We ran PBEsol on L12 trinickel aluminide ((110) plane strained biaxially by +2.4%) and found that its min. optical phonon freq. at Γ (imag. as negative) is 195.8 cm⁻¹. We ran PBEsol on Nb5Fe [P4/mmm] ((001) plane strained biaxially by +1.6%) and found that its min. optical phonon freq. at Γ (imag. as negative) is 58.41 cm⁻¹. When gamma-InSe [R3m] (+3% shear strain between [1-100] and [0001]) is calculated with r2SCAN+D3(BJ), the min. optical phonon freq. at Γ (imag. as negative) is 39.48 cm⁻¹. When Pb4H6Cl10Si4 [P-1] is calculated with rVV10, the min. optical phonon freq. at Γ (imag. as negative) is 21.16 cm⁻¹. When CaPtAl2 [R3m] is calculated with PBEsol, the min. optical phonon freq. at Γ (imag. as negative) is 129.9 cm⁻¹, the phonon-induced electrical resistivity parallel to the basal plane at 300 K is 12.48 uOhm cm, the phonon resistivity ρ_ph parallel to c at T = 300 K is 27.14 uOhm cm, the electron-phonon coupling constant λ is 0.399 and the mean free path of electrons at 300 K is 9.861 nm. When zinc telluride (ZnTe) [P6_422] ([0001] axis strained by +2.25%, remaining dimensions unchanged) is calculated with PET-MAD-S 1.6 (machine-learned potential), the min. optical phonon freq. at Γ (imag. as negative) is 52.83 cm⁻¹. When In2Ga3P2As3 [Imm2] (+2% (001) biaxial strain, out-of-plane dimension fixed) is calculated with HSE06, the min. optical phonon freq. at Γ (imag. as negative) is 53.79 cm⁻¹. We ran PBEsol on CaTiIrIn [F-43m] and found that its min. optical phonon freq. at Γ (imag. as negative) is 129.3 cm⁻¹ and its birefringence Δn (n_e − n_o) is 0.000. When Zn3Sn2SiP6 [C2] (cell parameters taken from Zn3SiGe2P6) is calculated with r2SCAN, the min. optical phonon freq. at Γ (imag. as negative) is 77.04 cm⁻¹. We ran r2SCAN on GeSb2Se2Te2 [R-3m] ((10-10) plane strained biaxially by +2%) and found that its min. optical phonon freq. at Γ (imag. as negative) is -69.68 cm⁻¹. We ran r2SCAN on Be2CuGaSe4 [I-42m] and found that its min. optical phonon freq. at Γ (imag. as negative) is 97.85 cm⁻¹. When PtGe2 [Pnnm] (+2% biaxial strain in the (001) plane) is calculated with PET-OMAD-S (machine-learned potential), the min. optical phonon freq. at Γ (imag. as negative) is 75.48 cm⁻¹.